Computed values

C16H18BrNO2 (P21) | HSE06 | calculated electronic band gap: 5.13 eV
beta-InSe (P63/mmc), -2% strain applied along the [0001] axis | rVV10 | E(ε) − E(0): 1.459 meV atom⁻¹ | uniaxial tensile stress (negative in compression): -0.792 GPa
LaNi3Al9 (R32) | r2SCAN | density of electronic states at εF: 0.21 per eV per atom
In2GaF5 (I4mm), +2% uniaxial strain along [110], other dimensions held | r²SCAN+rVV10 | E(ε) − E(0): 0.483 meV atom⁻¹ | uniaxial tensile stress (negative in compression): 0.403 GPa